First-principles data

cubic La3FeO [Pm-3m, no. 221] | PBEsol+DMFT | largest lasting moment of a d shell in the paramagnet: 2.772 μB | largest instantaneous moment of a d shell: 2.891 μB
Mn2ZnN [Cmcm] | r²SCAN | largest atomic moment: 3.16 μB | magnetisation: 0.00 T | size of the spin polarisation at Fermi level: 0.00 % | lead of parallel spins over the best other order: -218 meV per magnetic atom